{"formula": "CdGaSbTe", "sg": "Pmn21, no. 31", "case": "temperature: 300", "xc": "HSE06", "κL along the highest-κL direction (BTE, HSE06, 300 K) [W/(m·K)]": 7.30, "mean lattice contribution to the thermal conductivity at 300 K with all elements monoisotopic (Boltzmann equation, HSE06) [W/(m·K)]": 6.34, "τ_4ph⁻¹/τ_tot⁻¹ for heat-carrying phonons at T = 300 K (HSE06, Boltzmann equation) [%]": 15.8, "MFP below which phonons contribute 50% of κ_lat at 300 K (HSE06, BTE) [nm]": 164.6, "lattice thermal conductivity along the a axis at 300 K from the Boltzmann transport equation with HSE06 [W/(m·K)]": 7.30, "HSE06-BTE κl ∥ b at 300 K [W/(m·K)]": 5.22}
{"formula": "AlSiAs", "sg": "R3m, no. 160", "case": "temperature: 300", "xc": "HSE06", "κL along the highest-κL direction (BTE, HSE06, 300 K) [W/(m·K)]": 68.60, "mean lattice contribution to the thermal conductivity at 300 K with all elements monoisotopic (Boltzmann equation, HSE06) [W/(m·K)]": 60.61, "τ_4ph⁻¹/τ_tot⁻¹ for heat-carrying phonons at T = 300 K (HSE06, Boltzmann equation) [%]": 9.9, "MFP below which phonons contribute 50% of κ_lat at 300 K (HSE06, BTE) [nm]": 329.5, "lattice thermal conductivity along the a axis at 300 K from the Boltzmann transport equation with HSE06 [W/(m·K)]": 68.60, "HSE06-BTE κl ∥ b at 300 K [W/(m·K)]": 68.60}
{"formula": "Cs3AlBi2", "sg": "C2/m", "case": "temperature: 300", "xc": "HSE06", "κL along the highest-κL direction (BTE, HSE06, 300 K) [W/(m·K)]": 0.23, "mean lattice contribution to the thermal conductivity at 300 K with all elements monoisotopic (Boltzmann equation, HSE06) [W/(m·K)]": 0.19, "τ_4ph⁻¹/τ_tot⁻¹ for heat-carrying phonons at T = 300 K (HSE06, Boltzmann equation) [%]": 16.3, "MFP below which phonons contribute 50% of κ_lat at 300 K (HSE06, BTE) [nm]": 7.6, "lattice thermal conductivity along the a axis at 300 K from the Boltzmann transport equation with HSE06 [W/(m·K)]": 0.16, "HSE06-BTE κl ∥ b at 300 K [W/(m·K)]": 0.22}